Calculated properties

## Hf$_{2}$RhNiCu$_{2}$Al$_{2}$ (P-4m2)
r2SCAN+rVV10 results
unit-cell volume: 116.3 Å³
number of atoms in the cell: 8

## Ni$_{2}$Cu$_{3}$ (C2/m)
SG4 results
unit cell volume: 109.2 Å³
number of formula units Z: 2